First-principles data

According to r²SCAN+rVV10, a-Al₀.₇Si₀.₂₅Zr₀.₀₅O₁.₆₅ (remark: a learned potential made the glass) has a harmonic heat capacity at 100 K of 0.228 J/g·K, a harmonic heat capacity at 150 K of 0.388 J/g·K, a harmonic heat capacity at 200 K of 0.528 J/g·K, a harmonic heat capacity at 250 K of 0.644 J/g·K, a harmonic heat capacity at 300 K of 0.737 J/g·K and a harmonic heat capacity at 400 K of 0.869 J/g·K. At the r²SCAN+rVV10 level, a-Si₀.₅K₀.₃Zn₀.₂O₁.₃₅ (remark: a learned potential made the glass; the cells have voids) shows a harmonic heat capacity at 100 K of 0.316 J/g·K, a harmonic heat capacity at 150 K of 0.437 J/g·K, a harmonic heat capacity at 200 K of 0.531 J/g·K, a harmonic heat capacity at 250 K of 0.606 J/g·K, a harmonic heat capacity at 300 K of 0.666 J/g·K and a harmonic heat capacity at 400 K of 0.756 J/g·K. At the r²SCAN+rVV10 level, a-In₀.₆₆Zn₀.₃₄O₁.₃₃ (remark: a learned potential made the glass) shows a harmonic heat capacity at 100 K of 0.184 J/g·K, a harmonic heat capacity at 150 K of 0.262 J/g·K, a harmonic heat capacity at 200 K of 0.320 J/g·K, a harmonic heat capacity at 250 K of 0.362 J/g·K, a harmonic heat capacity at 300 K of 0.391 J/g·K and a harmonic heat capacity at 400 K of 0.427 J/g·K. At the r²SCAN+rVV10 level, a-SiBAlOxNy (Si:B:Al = 55:23:22, O:N = 50:50) (remark: a learned potential made the glass) shows a harmonic heat capacity at 100 K of 0.211 J/g·K, a harmonic heat capacity at 150 K of 0.372 J/g·K, a harmonic heat capacity at 200 K of 0.518 J/g·K, a harmonic heat capacity at 250 K of 0.644 J/g·K, a harmonic heat capacity at 300 K of 0.751 J/g·K and a harmonic heat capacity at 400 K of 0.913 J/g·K. According to r²SCAN+rVV10, a-B-H-N (23 at.% H and 16 at.% N, balance B, density 2.078 g/cm³) (remark: a learned potential made the glass) has a harmonic heat capacity at 100 K of 0.170 J/g·K, a harmonic heat capacity at 150 K of 0.372 J/g·K, a harmonic heat capacity at 200 K of 0.610 J/g·K, a harmonic heat capacity at 250 K of 0.855 J/g·K, a harmonic heat capacity at 300 K of 1.08 J/g·K and a harmonic heat capacity at 400 K of 1.46 J/g·K. According to r²SCAN+rVV10, a-Si₀.₃₇B₀.₃₄Y₀.₂₉O₁.₆₈₅ (remark: a learned potential made the glass) has a harmonic heat capacity at 100 K of 0.239 J/g·K, a harmonic heat capacity at 150 K of 0.363 J/g·K, a harmonic heat capacity at 200 K of 0.465 J/g·K, a harmonic heat capacity at 250 K of 0.548 J/g·K, a harmonic heat capacity at 300 K of 0.618 J/g·K and a harmonic heat capacity at 400 K of 0.722 J/g·K. At the DFT (r2SCAN) level, Fe₀.₄₉Co₀.₂₇Al₀.₁B₀.₁₄ amorphous alloy (remark: a learned potential made the glass; some cells are partly ordered) shows a harmonic heat capacity at 500 K of 0.501 J/g·K and a harmonic heat capacity at 600 K of 0.508 J/g·K. According to DFT (r2SCAN), amorphous Fe69Hf17B14 (remark: a learned potential made the glass) has a harmonic heat capacity at 100 K of 0.181 J/g·K, a harmonic heat capacity at 150 K of 0.244 J/g·K, a harmonic heat capacity at 200 K of 0.280 J/g·K, a harmonic heat capacity at 250 K of 0.302 J/g·K, a harmonic heat capacity at 300 K of 0.315 J/g·K and a harmonic heat capacity at 400 K of 0.331 J/g·K. At the r²SCAN+rVV10 level, a-Hf₀.₆Al₀.₁₆Zr₀.₁₆La₀.₀₈O₁.₈₈ (remark: a learned potential made the glass) shows a harmonic heat capacity at 100 K of 0.131 J/g·K, a harmonic heat capacity at 150 K of 0.198 J/g·K, a harmonic heat capacity at 200 K of 0.251 J/g·K, a harmonic heat capacity at 250 K of 0.292 J/g·K, a harmonic heat capacity at 300 K of 0.322 J/g·K and a harmonic heat capacity at 400 K of 0.360 J/g·K. At the r²SCAN+rVV10 level, a-Si₀.₅₉B₀.₂₉Al₀.₀₇Ba₀.₀₅O₁.₇₇ (remark: a learned potential made the glass) shows a harmonic heat capacity at 100 K of 0.271 J/g·K, a harmonic heat capacity at 150 K of 0.407 J/g·K, a harmonic heat capacity at 200 K of 0.523 J/g·K, a harmonic heat capacity at 250 K of 0.622 J/g·K, a harmonic heat capacity at 300 K of 0.706 J/g·K and a harmonic heat capacity at 400 K of 0.838 J/g·K. At the r²SCAN+rVV10 level, amorphous Si38As29Se33 (remark: a learned potential made the glass) shows a harmonic heat capacity at 500 K of 0.407 J/g·K and a harmonic heat capacity at 600 K of 0.413 J/g·K. According to r²SCAN+rVV10, a-Ta₀.₅La₀.₃Nb₀.₁₁Ti₀.₀₉O₂.₁₅₅ (remark: a learned potential made the glass) has a harmonic heat capacity at 100 K of 0.148 J/g·K, a harmonic heat capacity at 150 K of 0.214 J/g·K, a harmonic heat capacity at 200 K of 0.264 J/g·K, a harmonic heat capacity at 250 K of 0.302 J/g·K, a harmonic heat capacity at 300 K of 0.330 J/g·K and a harmonic heat capacity at 400 K of 0.366 J/g·K. At the r²SCAN+rVV10 level, amorphous La73Hf27 oxynitride with 6% N (remark: a learned potential made the glass) shows a harmonic heat capacity at 500 K of 0.343 J/g·K and a harmonic heat capacity at 600 K of 0.351 J/g·K. At the DFT (r2SCAN) level, Fe₀.₆₁Co₀.₁₉Zr₀.₁₄B₀.₀₆ amorphous alloy (remark: a learned potential made the glass) shows a harmonic heat capacity at 500 K of 0.410 J/g·K and a harmonic heat capacity at 600 K of 0.415 J/g·K. At the r²SCAN+rVV10 level, a-Ge₀.₂₆Te₀.₂₂Se₀.₅₂ (remark: a learned potential made the glass) shows a harmonic heat capacity at 500 K of 0.278 J/g·K and a harmonic heat capacity at 600 K of 0.280 J/g·K. According to r²SCAN+rVV10, a-Si–C–N (60 at.% Si, 27 at.% C and 13 at.% N, density 2.200 g/cm³) (remark: a learned potential made the glass) has a harmonic heat capacity at 100 K of 0.230 J/g·K, a harmonic heat capacity at 150 K of 0.403 J/g·K, a harmonic heat capacity at 200 K of 0.549 J/g·K, a harmonic heat capacity at 250 K of 0.666 J/g·K, a harmonic heat capacity at 300 K of 0.757 J/g·K and a harmonic heat capacity at 400 K of 0.881 J/g·K.